Compound  Symmetry  Theory  Total spin moment (SOC included) [μB per formula unit]
tetragonal Ag₂GaSnS₄  I4̄  r2SCAN  0.93
trigonal Sr₆NiPt  P3̄1c  r2SCAN  0.07
monoclinic Mn₃IBr₇  Cm  r²SCAN+U+rVV10  13.03
hexagonal Sc₁₀Ge₃Te₃  P6̄2m  r2SCAN  2.84
NbI2Cl5  I4mm  r²SCAN+rVV10  0.20
hexagonal V₂Ag₃Sb₄  P6₃/mmc  r2SCAN  0.09